Boltzmann equation in the hybrid HSE06, with Ba's mass set to 10 run on barium tetratitanate (Pmmn, #59), temperature: 300, mass of: Ba, mass: 10.0 finished: relative coherence contribution to the lattice thermal conductivity at room temperature (BTE, HSE06, mass of one element modified) = 28.72 %, relative contribution of four-phonon processes to the scattering of heat-carrying modes at room temperature, from the HSE06 Boltzmann transport equation with the atomic mass of one element modified = 11.6 %, median mean free path for heat conduction at room temperature from the phonon Boltzmann equation with HSE06 and a modified mass for one element = 5.3 nm, HSE06 phonon BTE thermal conductivity in the a direction at room temperature with a modified mass for one atomic species = 4.27 W/m·K, HSE06 phonon thermal conductivity in the b direction at room temperature from Boltzmann transport theory with one element's mass artificially altered = 2.57 W/m·K, κ_ph parallel to c at room temperature from the Peierls–Boltzmann equation at the HSE06 level, with one element assigned a different mass = 2.50 W/m·K
hybrid DFT (HSE06) run on MgLa14Bi (P4/mmm), neutral La interstitial, 32-atom cell, from the pure elements (remark: doubtful: it includes the strain energy of another functional's geometry) finished: E_form = 1.19 eV
PET-OMat-S (machine-learned potential) run on CaMgIn (I4/mmm, #139) finished: lowest optical phonon frequency at Γ (imaginary shown as negative) = 64.81 cm-1
r2SCAN+U run on MgCoCm2O6 (P21/c, #14) finished: valence-band separation E_v1 − E_v2 within the VBM spin channel = 0.00 eV
DFT (r2SCAN) run on Pa15ZrN16 (Im-3m) finished: E_f = -1.79 eV/atom
DFT (r2SCAN) run on La3Co3Bi (P21/m) finished: La spin moment magnitude (with SOC) = 0.16 Bohr magnetons, Co spin moment magnitude (with SOC) = 1.71 Bohr magnetons
DFT (r2SCAN) run on Cu3VO3Te (R3m) finished: E_f = -0.98 eV/atom
PET-OMat-S+D3(BJ) (machine-learned potential) run on B7N5P2 (I-4m2, #119) (remark: without LO-TO splitting) finished: maximum zone-center phonon frequency (no LO-TO splitting) = 1111 cm-1
r2SCAN+rVV10 run on amorphous In56Ga29Al15 oxide (remark: a learned potential made the glass) finished: dens. = 5.920 g/cm^3, elastic modulus = 116 GPa, mean cationic coordination number ⟨CN⟩ = 5.13, mean bond distance = 2.040 Å, E_form = -2.05 eV/atom
DFT (r2SCAN) run on La3Bi7 (Cmmm, #65) finished: average volume per atom = 32.0 Å³ per atom
DFT (r2SCAN) run on Pd5CuAu2 (I4/mmm, #139) finished: incompressibility = 176 GPa
PBEsol+DMFT run on cubic Mn3Ga (Fm-3m, #225), under an applied pressure of 6 GPa finished: max. long-lived d moment (PM state) = 2.086 Bohr magnetons, max. d-shell μ_inst = 2.675 Bohr magnetons